Formula & Symmetry & Method & Remark & Bulk over shear modulus & Longitudinal sound speed [km/s] & Transverse sound speed [km/s] & Mean sound speed [km/s] & Debye temperature [K] & Minimum lattice thermal conductivity [W/(m K)] \\
\hline
Co$_2$CaSiC & Cmcm & DFT (r2SCAN) & metallic, and in good metals electrons carry most of the heat & 1.70 & 7.25 & 4.17 & 4.63 & 587 & 1.6 \\
W$_2$CuTbO$_8$ & P$\bar{1}$ & DFT (r2SCAN) & - & 2.57 & 4.82 & 2.44 & 2.74 & 352 & 1.0 \\